r2SCAN+rVV10 gives C26H22Ag2F14O4S2 (P-1, No. 2) an electrons per atom (filled shells, Ag 4d) of 9.9, a band centre from the valence band top (filled shells, Ag 4d) of -2.43 eV, an electrons per atom (filled shells, H 1s) of 0.7, a band centre from the valence band top (filled shells, H 1s) of -5.76 eV, an electrons per atom (filled shells, C 2p) of 2.5 and a band centre from the valence band top (filled shells, C 2p) of -5.66 eV.
r2SCAN meta-GGA predicts that intermetallic Sr4IrZn (C2/c, No. 15) has an electrons per atom (filled shells, Ir 5d) of 8.8, a band centre from the Fermi level (filled shells, Ir 5d) of -1.89 eV, an electrons per atom (filled shells, Zn 3d) of 10 and a band centre from the Fermi level (filled shells, Zn 3d) of -7.28 eV.
r2SCAN+U predicts that CoPdIrO6 (P-31c) has an electrons per atom (filled shells, Co 3d) of 7.1, a band centre from the Fermi level (filled shells, Co 3d) of -3.06 eV, an electrons per atom (filled shells, Pd 4d) of 7.8, a band centre from the Fermi level (filled shells, Pd 4d) of -4.26 eV, an electrons per atom (filled shells, Ir 5d) of 6.1 and a band centre from the Fermi level (filled shells, Ir 5d) of -4.98 eV.
r2SCAN+rVV10 predicts that Tl2Sc2US6 (thallium scandium uranium sulfide) (C2/m, No. 12) has an electrons per atom (filled shells, Tl 6s) of 1.9, a band centre from the valence band top (filled shells, Tl 6s) of -4.81 eV, an electrons per atom (filled shells, Tl 6p) of 0.9, an electrons per atom (filled shells, Sc 3d) of 1.6, an electrons per atom (filled shells, U 6d) of 2.4 and an electrons per atom (filled shells, U 5f) of 2.9.
r2SCAN meta-GGA predicts that intermetallic La2Pt3AuSn4 (P-4m2, No. 115) has an electrons per atom (filled shells, Au 5d) of 9.6, a band centre from the Fermi level (filled shells, Au 5d) of -5.10 eV, an electrons per atom (filled shells, Sn 5s) of 1.4, a band centre from the Fermi level (filled shells, Sn 5s) of -7.95 eV, an electrons per atom (filled shells, Sn 5p) of 2.8 and a band centre from the Fermi level (filled shells, Sn 5p) of -3.39 eV.
r2SCAN+rVV10 gives La6Sn2GeTe3 (C2/m, No. 12) an electrons per atom (filled shells, La 5d) of 2.0, a band centre from the Fermi level (filled shells, La 5d) of -1.92 eV, an electrons per atom (filled shells, La 4f) of 0.1, a band centre from the Fermi level (filled shells, La 4f) of -1.28 eV, an electrons per atom (filled shells, Sn 5s) of 1.4 and a band centre from the Fermi level (filled shells, Sn 5s) of -6.36 eV.
r2SCAN+rVV10 gives Tl3(SeH)4 (P-1) an electrons per atom (filled shells, Tl 6s) of 1.8, a band centre from the Fermi level (filled shells, Tl 6s) of -4.88 eV, an electrons per atom (filled shells, Tl 6p) of 1.1, an electrons per atom (filled shells, H 1s) of 0.6, a band centre from the Fermi level (filled shells, H 1s) of -5.20 eV and an electrons per atom (filled shells, Se 4p) of 4.4.
r2SCAN meta-GGA predicts that MnAuGa (Immm) has an electrons per atom (filled shells, Mn 3d) of 5.5, a band centre from the Fermi level (filled shells, Mn 3d) of -3.48 eV, an electrons per atom (filled shells, Au 5d) of 9.6, a band centre from the Fermi level (filled shells, Au 5d) of -5.54 eV, an electrons per atom (filled shells, Ga 4s) of 1.3 and a band centre from the Fermi level (filled shells, Ga 4s) of -7.19 eV.
r2SCAN+rVV10 gives NaInGeSe4 (I-4) an electrons per atom (filled shells, Se 4p) of 4.5 and a band centre from the valence band top (filled shells, Se 4p) of -1.68 eV.
r2SCAN meta-GGA gives V4GaC2Sb (P-6m2, No. 187) an electrons per atom (filled shells, C 2p) of 3.3, a band centre from the Fermi level (filled shells, C 2p) of -4.48 eV, an electrons per atom (filled shells, Sb 5s) of 1.6, a band centre from the Fermi level (filled shells, Sb 5s) of -10.32 eV and an electrons per atom (filled shells, Sb 5p) of 3.4.
r2SCAN meta-GGA gives intermetallic FeNi15Cu4 (P4/mmm, No. 123) an electrons per atom (filled shells, Fe 3d) of 6.6, a band centre from the Fermi level (filled shells, Fe 3d) of -3.62 eV, an electrons per atom (filled shells, Ni 3d) of 8.8, a band centre from the Fermi level (filled shells, Ni 3d) of -2.05 eV, an electrons per atom (filled shells, Cu 3d) of 9.7 and a band centre from the Fermi level (filled shells, Cu 3d) of -3.09 eV.
r2SCAN meta-GGA gives CoV3S6 (cobalt vanadium sulfide) (P6_322, No. 182) an electrons per atom (filled shells, Co 3d) of 7.6, a band centre from the Fermi level (filled shells, Co 3d) of -2.45 eV, an electrons per atom (filled shells, V 3d) of 3.9, a band centre from the Fermi level (filled shells, V 3d) of -2.47 eV, an electrons per atom (filled shells, S 3p) of 4.5 and a band centre from the Fermi level (filled shells, S 3p) of -4.00 eV.
r2SCAN meta-GGA predicts that intermetallic ScPdPtCu (I-4m2, No. 119) has an electrons per atom (filled shells, Cu 3d) of 9.8 and a band centre from the Fermi level (filled shells, Cu 3d) of -2.57 eV.
r2SCAN meta-GGA predicts that Yb2AmNbO6 (ytterbium americium niobium oxide) (Pc, No. 7) has an electrons per atom (filled shells, Am 5f) of 6.7, a band centre from the Fermi level (filled shells, Am 5f) of -0.35 eV, an electrons per atom (filled shells, Nb 4d) of 2.6, a band centre from the Fermi level (filled shells, Nb 4d) of -6.55 eV, an electrons per atom (filled shells, O 2p) of 4.9 and a band centre from the Fermi level (filled shells, O 2p) of -5.26 eV.
r2SCAN meta-GGA predicts that Li2AlF5 (lithium aluminum fluoride) (Cmcm, No. 63) has an electrons per atom (filled shells, Al 3p) of 0.5, a band centre from the valence band top (filled shells, Al 3p) of -3.14 eV, an electrons per atom (filled shells, F 2p) of 5.7 and a band centre from the valence band top (filled shells, F 2p) of -1.64 eV.
r2SCAN meta-GGA predicts that AuIn3O6 (P-1) has an electrons per atom (filled shells, Au 5d) of 8.8, a band centre from the valence band top (filled shells, Au 5d) of -3.75 eV, an electrons per atom (filled shells, In 5s) of 0.6, a band centre from the valence band top (filled shells, In 5s) of -4.89 eV, an electrons per atom (filled shells, In 5p) of 0.7 and a band centre from the valence band top (filled shells, In 5p) of -3.23 eV.
r2SCAN+rVV10 predicts that Cs3LaI6 (cesium lanthanum iodide) (P4_2/m, No. 84) has an electrons per atom (filled shells, Cs 5p) of 6.0, a band centre from the valence band top (filled shells, Cs 5p) of -7.18 eV, an electrons per atom (filled shells, La 5d) of 1.8, an electrons per atom (filled shells, La 4f) of 0.2, a band centre from the valence band top (filled shells, La 4f) of -0.51 eV and an electrons per atom (filled shells, I 5p) of 5.5.
r2SCAN meta-GGA predicts that CaRu2SiAs (I4mm) has an electrons per atom (filled shells, As 4p) of 3.6 and a band centre from the Fermi level (filled shells, As 4p) of -4.43 eV.
r2SCAN meta-GGA gives La2Ni5Ga4 (Fmmm) an electrons per atom (filled shells, Ga 4s) of 1.2, a band centre from the Fermi level (filled shells, Ga 4s) of -6.90 eV, an electrons per atom (filled shells, Ga 4p) of 2.3 and a band centre from the Fermi level (filled shells, Ga 4p) of -3.03 eV.
r2SCAN meta-GGA gives intermetallic LaAu6Al3 (P1, No. 1) an electrons per atom (filled shells, Al 3p) of 2.4 and a band centre from the Fermi level (filled shells, Al 3p) of -3.90 eV.
r2SCAN meta-GGA predicts that intermetallic Y5Ag4Al (P4/mmm, No. 123) has an electrons per atom (filled shells, Y 4d) of 2.1, a band centre from the Fermi level (filled shells, Y 4d) of -1.93 eV, an electrons per atom (filled shells, Ag 4d) of 9.7, a band centre from the Fermi level (filled shells, Ag 4d) of -5.24 eV, an electrons per atom (filled shells, Al 3p) of 2.3 and a band centre from the Fermi level (filled shells, Al 3p) of -2.02 eV.
r2SCAN meta-GGA predicts that LaIrAs2 (Cmcm) has an electrons per atom (filled shells, La 5d) of 2.1, a band centre from the Fermi level (filled shells, La 5d) of -3.12 eV, an electrons per atom (filled shells, La 4f) of 0.2, a band centre from the Fermi level (filled shells, La 4f) of -1.72 eV, an electrons per atom (filled shells, Ir 5d) of 7.9 and a band centre from the Fermi level (filled shells, Ir 5d) of -3.29 eV.
r2SCAN+rVV10 gives RbZnSbBr6 (P312, No. 149) an electrons per atom (filled shells, Rb 4p) of 6.0, a band centre from the valence band top (filled shells, Rb 4p) of -9.71 eV, an electrons per atom (filled shells, Zn 3d) of 10, a band centre from the valence band top (filled shells, Zn 3d) of -5.98 eV, an electrons per atom (filled shells, Sb 5s) of 2.0 and a band centre from the valence band top (filled shells, Sb 5s) of -7.35 eV.
r2SCAN meta-GGA predicts that intermetallic CaTiVIr2 (I-4m2, No. 119) has an electrons per atom (filled shells, Ti 3d) of 2.9, a band centre from the Fermi level (filled shells, Ti 3d) of -2.42 eV, an electrons per atom (filled shells, V 3d) of 3.9, a band centre from the Fermi level (filled shells, V 3d) of -2.06 eV, an electrons per atom (filled shells, Ir 5d) of 8.1 and a band centre from the Fermi level (filled shells, Ir 5d) of -3.37 eV.
r2SCAN meta-GGA predicts that intermetallic Ba2AgZn2 (Amm2, No. 38) has an electrons per atom (filled shells, Ba 5p) of 6.0, a band centre from the Fermi level (filled shells, Ba 5p) of -14.14 eV, an electrons per atom (filled shells, Ag 4d) of 9.9, a band centre from the Fermi level (filled shells, Ag 4d) of -5.12 eV, an electrons per atom (filled shells, Zn 3d) of 10 and a band centre from the Fermi level (filled shells, Zn 3d) of -7.34 eV.
r2SCAN meta-GGA gives α-zinc pyrovanadate an electrons per atom (filled shells, Zn 3d) of 9.9, a band centre from the valence band top (filled shells, Zn 3d) of -4.25 eV, an electrons per atom (filled shells, V 3d) of 2.9, a band centre from the valence band top (filled shells, V 3d) of -3.41 eV, an electrons per atom (filled shells, O 2p) of 4.9 and a band centre from the valence band top (filled shells, O 2p) of -2.56 eV.
r2SCAN meta-GGA gives Mn2CoRhAs2 (Pm) an electrons per atom (filled shells, As 4s) of 1.6, a band centre from the Fermi level (filled shells, As 4s) of -12.72 eV, an electrons per atom (filled shells, As 4p) of 3.9 and a band centre from the Fermi level (filled shells, As 4p) of -5.06 eV.
r2SCAN+U gives FeAsO4 (P6422) an electrons per atom (filled shells, O 2p) of 5.1 and a band centre from the valence band top (filled shells, O 2p) of -2.20 eV.
r2SCAN+rVV10 predicts that In2(SO4)3·5H2O (P-1, No. 2) has an electrons per atom (filled shells, S 3p) of 1.2, a band centre from the valence band top (filled shells, S 3p) of -5.84 eV, an electrons per atom (filled shells, O 2p) of 4.9 and a band centre from the valence band top (filled shells, O 2p) of -2.92 eV.
r2SCAN meta-GGA predicts that La2Rh4As3P (P-4m2, No. 115) has an electrons per atom (filled shells, As 4s) of 1.5, a band centre from the Fermi level (filled shells, As 4s) of -11.91 eV, an electrons per atom (filled shells, As 4p) of 3.4, a band centre from the Fermi level (filled shells, As 4p) of -4.22 eV, an electrons per atom (filled shells, P 3p) of 3.5 and a band centre from the Fermi level (filled shells, P 3p) of -4.28 eV.
r2SCAN meta-GGA predicts that YPd3Ge2 (yttrium palladium germanide) (C2/m, No. 12) has an electrons per atom (filled shells, Y 4d) of 2.0, a band centre from the Fermi level (filled shells, Y 4d) of -2.63 eV, an electrons per atom (filled shells, Pd 4d) of 9.3, a band centre from the Fermi level (filled shells, Pd 4d) of -3.56 eV, an electrons per atom (filled shells, Ge 4s) of 1.4 and a band centre from the Fermi level (filled shells, Ge 4s) of -9.21 eV.
r2SCAN+rVV10 gives C12H8Cl2CuN4 (P2_1/c, No. 14) an electrons per atom (filled shells, Cu 3d) of 9.3, a band centre from the valence band top (filled shells, Cu 3d) of -2.12 eV, an electrons per atom (filled shells, C 2p) of 2.6, a band centre from the valence band top (filled shells, C 2p) of -5.59 eV, an electrons per atom (filled shells, N 2p) of 3.4 and a band centre from the valence band top (filled shells, N 2p) of -4.26 eV.